1. Sr2FeNbO6 (I4/m): r²SCAN+U distance to the convex hull 0.0 meV per atom, ρ 5.57 g/cm3
2. CoLiCl3 (P21/m, no. 11): r²SCAN+U+rVV10 distance to the convex hull 62 meV per atom, ρ 2.56 g/cm3
3. MnZn2F6 (R3, no. 146): r²SCAN+U distance to the convex hull 69 meV per atom, ρ 4.28 g/cm3
4. LaAgLi2I6 (R3, no. 146): r²SCAN+rVV10 distance to the convex hull 43 meV per atom, cohesion energy 3.20 eV per atom, ρ 4.94 g/cm3, formation energy with SOC -1.251 eV per atom
5. K2RbAs (Fm-3m, no. 225): r²SCAN+rVV10 distance to the convex hull 0.0 meV per atom, cohesion energy 1.89 eV per atom, ρ 3.02 g/cm3
6. NbKB2O6 (Pmn21, no. 31): DFT (r2SCAN) distance to the convex hull 10 meV per atom, cohesion energy 6.37 eV per atom, ρ 3.06 g/cm3
7. KMnAlH6 (P-6m2): DFT (r2SCAN) distance to the convex hull 32 meV per atom, cohesion energy 2.57 eV per atom, ρ 2.27 g/cm3
8. BS2 (P21/c): r²SCAN+rVV10 distance to the convex hull 0.0 meV per atom, cohesion energy 4.60 eV per atom, ρ 2.04 g/cm3 [experiment: BS2 (phase not stated): density = 1.96 g/cm³]
9. C28H24O4 (P-1, no. 2): r²SCAN+rVV10 distance to the convex hull 204 meV per atom, cohesion energy 5.18 eV per atom, ρ 1.34 g/cm3
10. Pt3Pu5 (P63/mcm, no. 193): DFT (r2SCAN) (remark: One compound that might be among its lowest competing phases, Pu31Pt20 (space group I4/mcm, with 102 atoms in its primitive cell), went uncalculated, so the energy above the hull may be too low) distance to the convex hull 6 meV per atom
11. BaCo2(PO4)2 (R-3): r²SCAN+U distance to the convex hull 0.0 meV per atom, ρ 4.66 g/cm3
12. SrY2F8 (C2): DFT (r2SCAN) distance to the convex hull 61 meV per atom, cohesion energy 5.92 eV per atom, ρ 4.88 g/cm3
13. C30H44N2O4 (P-1, no. 2): r²SCAN+rVV10 distance to the convex hull 154 meV per atom, cohesion energy 4.60 eV per atom, ρ 1.26 g/cm3
14. PuK2Cl6 (C2/m, no. 12): r²SCAN+U distance to the convex hull 17 meV per atom, ρ 3.16 g/cm3
15. YF3 (Pm-3m): DFT (r2SCAN) distance to the convex hull 111 meV per atom, cohesion energy 6.06 eV per atom, ρ 2.94 g/cm3 [experiment: YF3 (Pnma): cohesive energy = 6.14 eV per atom (heats of formation); YF3 (orthorhombic YF3 type, Pnma): density = 5.069 g/cm³ (X-ray density, X-ray diffraction)]
16. Ba4NaSb3O12 (Im-3m, no. 229): DFT (r2SCAN) distance to the convex hull 0.0 meV per atom, cohesion energy 4.92 eV per atom, ρ 6.56 g/cm3, formation energy with SOC -2.364 eV per atom [experiment: density = 6.65 g/cm³ (cubic)]